Na2In2B2P4O16(OH)2 [P21/c, No. 14] / r²SCAN shifted to the HSE06 gap / long-wavelength refractive index 1.60 / electronic contribution to the dielectric constant 2.56 / n at 589 nm 1.61 / optical anisotropy Δn in the long-wavelength limit 0.017 / optical birefringence at 589 nm 0.017 / constringence 78
Tl2CaNiF6 [Fm-3m] / r²SCAN+U shifted to the HSE06 gap / long-wavelength refractive index 1.77 / electronic contribution to the dielectric constant 3.12 / n at 589 nm 1.80 / constringence 36 / optical absorption edge at 1 μm⁻¹ (direct transitions only) 5.46 eV / calculated absorption threshold measured from the band-gap energy 0.23 eV
Rb2Cu(CO3)2 [C2/m] / r²SCAN shifted to the HSE06 gap / long-wavelength refractive index 1.64 / electronic contribution to the dielectric constant 2.70 / n at 589 nm 1.69 / optical anisotropy Δn in the long-wavelength limit 0.299 / optical birefringence at 589 nm 0.378 / constringence 16
Dy2S2ICl [Pmm2, No. 25] / r²SCAN+rVV10 shifted to the HSE06 gap / long-wavelength refractive index 2.15 / electronic contribution to the dielectric constant 4.64 / n at 589 nm 2.25 / optical anisotropy Δn in the long-wavelength limit 0.085 / optical birefringence at 589 nm 0.114 / constringence 16
KNa2IrCl6 [R3] / r²SCAN+rVV10 shifted to the HSE06 gap / long-wavelength refractive index 1.76 / electronic contribution to the dielectric constant 3.08 / n at 589 nm 1.79 / optical anisotropy Δn in the long-wavelength limit 0.007 / optical birefringence at 589 nm 0.009 / constringence 30
OsBr2F2 [Cmmm, No. 65] / r²SCAN+rVV10 shifted to the HSE06 gap / long-wavelength refractive index 2.23 / electronic contribution to the dielectric constant 4.96 / n at 589 nm 2.39 / optical anisotropy Δn in the long-wavelength limit 0.523 / optical birefringence at 589 nm 0.642 / optical absorption edge at 1 μm⁻¹ (direct transitions only) 2.50 eV
ZrHSeI [R3m, No. 160] / r²SCAN+rVV10 shifted to the HSE06 gap / long-wavelength refractive index 2.87 / electronic contribution to the dielectric constant 8.21 / n at 589 nm 3.18 / optical anisotropy Δn in the long-wavelength limit 0.158 / optical birefringence at 589 nm 0.241 / optical absorption edge at 1 μm⁻¹ (direct transitions only) 2.63 eV
AuAlS2 [P2/c, No. 13] / r²SCAN shifted to the HSE06 gap / long-wavelength refractive index 2.76 / electronic contribution to the dielectric constant 7.63 / n at 589 nm 3.08 / optical anisotropy Δn in the long-wavelength limit 0.371 / optical birefringence at 589 nm 0.676 / optical absorption edge at 1 μm⁻¹ (direct transitions only) 2.17 eV